Computed values

tetragonal CdP2, nickel interstitial (Ni(i)) | r2SCAN, against HSE06's band edges | EC − ED: 1.68 eV | min(ET − EV, EC − ET) for the deepest defect level: 0.46 eV
scheelite VScO4, vanadium self-interstitial | r2SCAN, against HSE06's band edges | EC − ED: 1.12 eV | min(ET − EV, EC − ET) for the deepest defect level: 1.82 eV
SnMg2GeN4 in Pmn21, lithium interstitial (Li(i)) | a hydrogen-like model (on r2SCAN's band mass) (remark: a hydrogen-like estimate) | EC − ED: 0.03 eV | min(ET − EV, EC − ET) for the deepest defect level: 0.03 eV